DFT results

- monoclinic cadmium arsenate (Cd3(AsO4)2) [P21/c], nitrogen at the oxygen position, 4e Wyckoff site, (x, y, z) = (0.08, 0.57, 0.67): DFT-HSE06 (remark: further charges may be stable) transition level above valence band (+3/+2) 1.10 eV, transition level below conduction band (+3/+2) 2.41 eV, transition level above valence band (+2/0) 1.66 eV, transition level below conduction band (+2/0) 1.85 eV, transition level above valence band (0/-1) 2.08 eV, transition level below conduction band (0/-1) 1.43 eV
- beta-gallium oxide [C2/m], interstitial hydrogen atom complexed with magnesium at the gallium position: PBE0 transition level above valence band (+1/0) 0.88 eV
- Fm-3m TiN(100) on Fdd2 Sr3As4(010): r2SCAN+rVV10 with HSE06 band edges (remark: this method failed a lab check: a barrier's change between two metals on one substrate) electron barrier 0.07 eV, hole barrier 1.06 eV
- ScRuGe2 [Pbam], (010) surface, ending in 2 Ge over ScGe2: DFT-r2SCAN work function 4.29 eV
- cubic In2 N1 O1 Sc6 [Fm-3m]: DFT-r2SCAN energy of formation -1.45 eV/atom
- monoclinic Ba8RhIn2 intermetallic [C2/m]: DFT-r2SCAN states at the Fermi level per eV per atom of its element (Ba 5d) 0.62, states at the Fermi level per eV per atom of its element (Rh 4d) 0.18, states at the Fermi level per eV per atom of its element (In 5s) 0.011, states at the Fermi level per eV per atom of its element (In 5p) 0.56
- monoclinic N2 S2 Te1 [C2/m]: r2SCAN+rVV10 field gradient Vzz (S) -0.75 ×10²¹ V/m², field gradient's asymmetry (S) 0.03, quadrupole coupling size (S) 1.26 MHz, highest NQR line (S) 0.631 MHz
- Y8Ga3Te4S [R-3m]: r2SCAN+rVV10 states at the Fermi level 0.42 per eV per atom
- tetragonal Sc3MnCu2 intermetallic [P4/mmm]: DFT-r2SCAN states at the Fermi level per eV per atom of its element (Sc 3d) 0.62, states at the Fermi level per eV per atom of its element (Mn 3d) 0.50, states at the Fermi level per eV per atom of its element (Cu 3d) 0.082
- trigonal magnesium scandium neptunium oxide MgScNpO6 [P-31c]: DFT-r2SCAN volume 12.1 Å³/atom
- rhombohedral rubidium potassium nickel bromide Rb3K3NiBr8 [R-3m]: r2SCAN+U+rVV10 shifted to the HSE06 gap refractive index at long wavelengths 1.62, electronic permittivity 2.63, refractive index at 589 nm 1.65, birefringence at long wavelengths 0.004, birefringence at 589 nm 0.004, Abbe number 32
- RbKCdO2 [I4mm], +3% biaxial strain in the (001) plane: HSE06+BSE binding energy of the lowest direct exciton 1.381 eV, energy of the lowest bright exciton 2.288 eV, onset of strong absorption (10 per μm) 2.175 eV
- rhombohedral Ti2CuAl4 intermetallic [R3m]: PET-MAD-S 1.6 (machine-learned potential) volume 15.6 Å³/atom
- orthorhombic Ba5 H2 N4 Pu1 [Amm2]: r2SCAN shifted to the HSE06 gap calculated onset above band gap 0.11 eV, onset of direct absorption at 10 per μm 2.75 eV, direct absorption at 589 nm 0.00 per μm, efficiency of an ideal solar cell 0.5 μm thick by direct absorption 18.0 %
- rhodium (Rh), V_Rh migration, path: the easiest: r2SCAN on a learned potential's paths migration barrier 1.92 eV
- α-quartz-type beryllium fluoride, T/K = 300: DFT-r2SCAN frequency below which heat is carried in 100 nm grains (90%) 498 cm-1